Within PET-OMat-S (machine-learned potential), Zr$_{9}$Mo$_{3}$PdRh$_{5}$ (P-31m) (middle pair) is found to have an interaction energy of the pair (negative for attraction) of 0.047 eV.